Calculated properties

Formula, Space group, Case, Theory, Result
ZnBe₃Te₄, No. 186, H in an interstitial position, "r2SCAN+rVV10, against HSE06's band edges", "donor level below the CBM 1.86 eV; acceptor charge transition level referenced to the VBM 0.63 eV; trap depth of the deepest defect level, relative to the nearest band edge 0.63 eV; E_f(H_i⁺, E_F = E_VBM) 1.59 eV"
CaGa₂S₄, No. 14, P dopant on a S site, "r2SCAN, against HSE06's band edges", "donor level below the CBM 2.41 eV; acceptor charge transition level referenced to the VBM 1.65 eV; trap depth of the deepest defect level, relative to the nearest band edge 1.65 eV; defect-related photoluminescence (PL) peak energy 1.41 eV; defect capture barrier E_b (classical) 1.05 eV"
Ba2V2O7, P-1, Pb on V's site, "r2SCAN, against HSE06's band edges", "donor level below the CBM 3.83 eV; acceptor charge transition level referenced to the VBM 2.12 eV; trap depth of the deepest defect level, relative to the nearest band edge 2.12 eV"